Calculated properties

Q: What does r²SCAN give for Ca3Au4Zn2Sn2 (P-3m1, trigonal)?
A: The L* is 82, the CIELAB a* is 2, the CIELAB b* (+ yellow, − blue) is 7 and the CIE 1976 a,b chroma is 7.